Calculated properties

formula & symmetry & functional & remark & result \\
\hline
cadmium zinc mercury telluride (Cd$_{2}$ZnHgTe$_{4}$) & Cm & SevenNet-0+D3(BJ) (machine-learned potential) & - & unit-cell volume 528.7 Å³; number of atoms in the cell 16; volume per atom 33.04 Å³ \\
titanium aluminum nitride (Ti$_{3}$AlN) & Pm$\bar{3}$m & BLYP & - & cell volume (5 atoms) 72.56 Å³; volume per atom 14.51 Å³ \\
Hf6CoNi3Si6 & Cm & PET-OMat-S (machine-learned potential) & - & unit cell volume (Z = 2) 487.8 Å³ \\
Ti-Pt-Cu-Al compound TiPtCuAl$_{3}$ & Amm2 & EAM (force field) & doubtful: it relaxed to a cell whose proportions differ from the given one's by over 8% & unit cell volume (Z = 2) 183.7 Å³ \\
Hf$_{2}$N$_{2}$Se & P6$_{3}$/mmc & PET-OMat-S (machine-learned potential) & - & unit cell volume (Z = 2) 150.5 Å³ \\
Al2O3 & Cmc21 & r2SCAN & - & conventional cell volume 262.8 Å³; number of formula units Z 4; volume per atom 13.14 Å³ \\
CaGeH$_{6}$ & R$\bar{3}$ & SevenNet-l3i5 (machine-learned potential) & - & unit cell volume (hexagonal axes) 268.9 Å³; number of formula units Z 3; volume per atom 11.20 Å³ \\
strontium calcium oxide (SrCaO$_{2}$) & P4/mmm & r2SCAN+SOC & - & volume of the conventional unit cell 62.67 Å³; number of formula units Z 1; volume per atom 15.67 Å³ \\
LuScSb2 & P4/mmm & r2SCAN+rVV10 & - & volume of the unit cell (4 atoms) 106.3 Å³ \\
CuZrP2 & P4/nmm & vdW-DF-cx & - & cell volume (Z = 2) 118.6 Å³ \\
BN & P$\bar{6}$m2 & rVV10 & - & unit cell volume (4 atoms) 36.35 Å³ \\
KAgBi2Se4 & Imma & r2SCAN & - & cell volume V 880.3 Å³; number of atoms in the cell 32; volume per atom 27.51 Å³ \\